| formula | method | elastic stiffness constant C11 [GPa] | elastic stiffness constant C12 [GPa] | elastic stiffness constant C44 [GPa] |
|---|---|---|---|---|
| skutterudite LaOs₄P₁₂ | r2SCAN | 345 | 107 | 122 |